[HSE] a-SiN (atomic ratio Si:N = 42.9:57.1), S-on-N substitution, site-averaged (remark: this method failed its lab check in oxides; a learned potential made the glass; the carrier often lies away from the defect): double donor level (2+/+) above Ev = 0.15 eV, double donor level (2+/+) below Ec = 4.06 eV, donor level (+/0) above Ev = 2.53 eV, donor level (+/0) below Ec = 1.68 eV
[HSE] bixbyite In2O3, defect pair of a Si-on-In substitution and a Zn-on-In substitution: donor level (+/0) above Ev = 0.95 eV, donor level (+/0) below Ec = 1.65 eV
[r²SCAN] HfO2 (Pca21), Mg on Hf's site next to Ta on Hf's site (remark: some electrons of Mg_Hf–Ta_Hf(-6) may be the host's own; Mg_Hf–Ta_Hf(-6) may not be converged; some electrons of Mg_Hf–Ta_Hf(-7) may be the host's own; Mg_Hf–Ta_Hf(-7) may not be converged): transition level (6-/7-) above Ev = 5.21 eV
[r²SCAN with HSE06 band edges] ZrGeO4 (I41/a), interstitial Ge (remark: further charges may be stable): transition level (4+/2+) above Ev = 3.68 eV, transition level (4+/2+) below Ec = 2.10 eV, transition level (2+/0) above Ev = 3.98 eV, transition level (2+/0) below Ec = 1.80 eV
[PBE0] wurtzite AlN (P63mc), C on N's site next to Y on Al's site (remark: C_N–Y_Al(+4) may not be converged): transition level (4+/3+) above Ev = 0.75 eV
[r²SCAN with HSE06 band edges] YCuSe2 (C2/m), Ni on Cu's site: donor level (+/0) above Ev = 0.50 eV, donor level (+/0) below Ec = 1.47 eV, acceptor level (0/-) above Ev = 1.14 eV, acceptor level (0/-) below Ec = 0.83 eV
[HSE] Ba2ZnN2 (I4/mmm), Zn on the Ba site: transition level (2+/0) above Ev = 0.21 eV, transition level (2+/0) below Ec = 1.07 eV
[HSE] Ag2Al2TeSe3 (C2), N on Te's site: acceptor level (0/-) above Ev = 0.09 eV, acceptor level (0/-) below Ec = 2.10 eV
[r²SCAN] amorphous Nb2O5, interstitial Ag, mean over sites (remark: the same calculation in HSE06 failed its lab check; a learned potential made the glass; only 2 of 6 sites gave a value): acceptor level (0/-) above Ev = 3.20 eV, transition level (+/-) above Ev = 3.19 eV
[r²SCAN with HSE06 band edges] Al2CS (I-42d), S on the Al site: acceptor level (0/-) above Ev = 1.92 eV, acceptor level (0/-) below Ec = 0.60 eV
[DD-RSH-CAM] ThNBr (P4/nmm), C-on-N substitution (remark: further charges may be stable): transition level (3+/-) above Ev = 1.91 eV, transition level (3+/-) below Ec = 2.24 eV
[r²SCAN with HSE06 band edges] AgCuHgGeS4 (I-4), interstitial H atom: donor level (+/0) above Ev = 1.03 eV, donor level (+/0) below Ec = 0.01 eV
[DD-RSH-CAM] Mg3Al2Si3O12 garnet, O vacancy (remark: further charges may be stable): transition level (2+/0) above Ev = 5.59 eV, transition level (2+/0) below Ec = 3.66 eV
[DD-RSH-CAM] Cu2InGaS4 (I-4), Sn-on-In substitution: donor level (+/0) above Ev = 1.80 eV, donor level (+/0) below Ec = 0.43 eV, acceptor level (0/-) above Ev = 2.04 eV, acceptor level (0/-) below Ec = 0.19 eV
[r²SCAN with HSE06 band edges] Ba2ScO3F (I4mm), Sc on the Ba site, Wyckoff position 2a (0, 0, 0.28): donor level (+/0) above Ev = 4.15 eV, donor level (+/0) below Ec = 0.89 eV
[HSE] SrMgSi (Pnma), P-on-Si substitution: donor level (+/0) above Ev = 0.35 eV, donor level (+/0) below Ec = 0.00 eV
[r²SCAN with HSE06 band edges] ZrAuIn (F-43m), C-on-In substitution: donor level (+/0) above Ev = 0.33 eV, donor level (+/0) below Ec = 0.35 eV, acceptor level (0/-) above Ev = 0.40 eV, acceptor level (0/-) below Ec = 0.28 eV, double acceptor level (-/2-) above Ev = 0.59 eV, double acceptor level (-/2-) below Ec = 0.09 eV
[r²SCAN+rVV10 with HSE06 band edges] BaMg5Bi4 (P-3m1), O-on-Bi substitution, Wyckoff position 2d (1/3, 2/3, 0.4): donor level (+/0) above Ev = 0.47 eV, donor level (+/0) below Ec = 0.12 eV, acceptor level (0/-) above Ev = 0.59 eV, acceptor level (0/-) below Ec = 0.00 eV
[r²SCAN with HSE06 band edges] AgSnO(AsO4) (C2/c), Sr-on-Ag substitution: donor level (+/0) above Ev = 2.25 eV, donor level (+/0) below Ec = 0.04 eV
[r²SCAN+rVV10 with HSE06 band edges] Mo2Se3S (P3m1), interstitial H (remark: further charges may be stable): transition level (+/-) above Ev = 1.05 eV, transition level (+/-) below Ec = 0.16 eV
[HSE] In4AsP3 (Amm2), As vacancy: transition level (+/-) above Ev = 0.91 eV, transition level (+/-) below Ec = 0.20 eV
[HSE] 4H-SiC, defect pair of a Cl-on-C substitution and an interstitial O atom: transition level (3+/+) above Ev = 0.55 eV, transition level (3+/+) below Ec = 2.59 eV, donor level (+/0) above Ev = 2.65 eV, donor level (+/0) below Ec = 0.49 eV, acceptor level (0/-) above Ev = 3.05 eV, acceptor level (0/-) below Ec = 0.09 eV
[r²SCAN with HSE06 band edges] LaCuHf2N4 (Cmcm), O-on-N substitution, crystallographic site 4c, frac. coords. [0, 0.44, 0.25] (remark: further charges may be stable): donor level (+/0) above Ev = 1.00 eV, donor level (+/0) below Ec = 0.00 eV
[r²SCAN with HSE06 band edges] CaB4S7 (Pmn21), N on S's site, site 4b at 0.24 0.84 0.51 (remark: further charges may be stable): acceptor level (0/-) above Ev = 0.59 eV, acceptor level (0/-) below Ec = 3.19 eV
[r²SCAN with HSE06 band edges] brannerite-type ZnV2O6 (C2/m), interstitial V (remark: further charges may be stable): transition level (5+/4+) above Ev = 1.63 eV, transition level (5+/4+) below Ec = 2.18 eV, transition level (4+/3+) above Ev = 1.94 eV, transition level (4+/3+) below Ec = 1.87 eV, triple donor level (3+/2+) above Ev = 2.03 eV, triple donor level (3+/2+) below Ec = 1.79 eV
[r²SCAN with HSE06 band edges] wurtzite-stannite Cu2ZnSiSe4, Al-on-Si substitution: acceptor level (0/-) above Ev = 0.07 eV, acceptor level (0/-) below Ec = 1.60 eV
[r²SCAN] zinc blende InP (F-43m), Ga-on-P substitution: acceptor level (0/-) above Ev = 0.54 eV, double acceptor level (-/2-) above Ev = 0.85 eV
[HSE] diamond cubic Si (Fd-3m), defect pair of S on a lattice site and an interstitial N atom (remark: at or just beyond a band edge in HSE06): acceptor level (0/-) above Ev = 1.18 eV, acceptor level (0/-) below Ec = -0.04 eV
[r²SCAN with HSE06 band edges] beta-HfMo2O8, interstitial Hf: transition level (4+/3+) above Ev = 2.70 eV, transition level (4+/3+) below Ec = 1.67 eV, triple donor level (3+/2+) above Ev = 2.74 eV, triple donor level (3+/2+) below Ec = 1.64 eV, double donor level (2+/+) above Ev = 3.22 eV, double donor level (2+/+) below Ec = 1.16 eV
[r²SCAN+rVV10 with HSE06 band edges] Cd4ZnTe5 (R3m), Te on Cd's site, site 3a at 0 0 0.2: double acceptor level (-/2-) above Ev = 1.21 eV, double acceptor level (-/2-) below Ec = 0.36 eV
[r²SCAN with HSE06 band edges] Ca3AlN3 (P21/c), Li-on-Ca substitution, crystallographic site 4e, x/a = 0.35, y/b = 0.72, z/c = 0.8 (remark: further charges may be stable): acceptor level (0/-) above Ev = 0.64 eV, acceptor level (0/-) below Ec = 3.00 eV
[r²SCAN with HSE06 band edges] CuGa2AsS2 (I-4m2), F-on-S substitution (remark: further charges may be stable): transition level (+/-) above Ev = 0.91 eV, transition level (+/-) below Ec = 0.25 eV